MnTe (Cmcm) | r2SCAN | magnetic moment per formula unit: 0.00 μB
SrMgAl (Pnma) | r2SCAN | magnetic moment per formula unit: 0.00 μB
Mg2Ge3O8 (C2/m) | r2SCAN | magnetic moment per formula unit: 0.00 μB
AgCrO<sub>2</sub> (silver chromium dioxide) (C2/m, no. 12) | r2SCAN | magnetic moment per formula unit: 0.00 μB
GaCH3Te (C2) | r2SCAN+rVV10 | magnetic moment per formula unit: 0.00 μB
CoTa<sub>3</sub>B<sub>6</sub> (Pmmn, no. 59) | PBE | magnetic moment per formula unit: 0.00 μB
Au<sub>7</sub>Cu<sub>11</sub>Si<sub>2</sub> (C2, no. 5) | r2SCAN | magnetic moment per formula unit: 0.00 μB
L12 Pd<sub>3</sub>V | rev-vdW-DF2 (remark: other calculations of this phase find no net moment) | magnetic moment per formula unit: 1.21 μB
CrNbO5 (Pbcm) | r2SCAN+U+rVV10 (remark: the magnetic order is undecided) | magnetic moment per formula unit: 1.00 μB
Pb<sub>3</sub>Gd<sub>5</sub> (P6<sub>3</sub>/mcm, no. 193) | r2SCAN | magnetic moment per formula unit: 38.07 μB
Pa<sub>2</sub>ThTe<sub>9</sub> (Pbcn, no. 60) | optB86b-vdW | magnetic moment per formula unit: 0.00 μB
GaSeCl (Pca21) | HSE06+D3 | magnetic moment per formula unit: 0.00 μB
ZnGa17N18 (Cm) | r2SCAN (remark: the magnetic order is undecided) | magnetic moment per formula unit: 0.00 μB
W<sub>2</sub>SnMg<sub>4</sub>O<sub>12</sub> (R-3, no. 148) | r2SCAN | magnetic moment per formula unit: 0.00 μB
Sn<sub>3</sub>Cs<sub>4</sub>Br<sub>12</sub> (R3m, no. 160) | r2SCAN+rVV10 | magnetic moment per formula unit: 0.00 μB
GaTi<sub>5</sub>Ge<sub>3</sub> (P6<sub>3</sub>/mcm, no. 193) | r2SCAN | magnetic moment per formula unit: 0.00 μB